{"compound": "Ga2SiS", "space_group": "I-42d, #122", "system": "(110)-oriented surface", "method": "DFT-r2SCAN", "surface ionization potential [eV]": 5.33}
{"compound": "Cs3MnO3", "space_group": "P-1, #2", "system": "(011)-oriented surface, terminated by Cs over Cs and Cs, from the bulk band edges", "method": "DFT-HSE06", "remark": "The ionisation energy lies outside the usual range, so it may be wrong", "surface ionization potential [eV]": 2.49}
{"compound": "NbVO5", "space_group": "Pnma, #62", "system": "(101)-oriented surface, terminated by O over 2 O and V, from the bulk band edges", "method": "DFT-r2SCAN", "surface ionization potential [eV]": 9.39}
{"compound": "Ca2Nb2O7", "space_group": "P21, #4", "system": "(10-1)-oriented surface, terminated by O over O and Ca, from the bulk band edges", "method": "DFT-r2SCAN", "surface ionization potential [eV]": 6.91}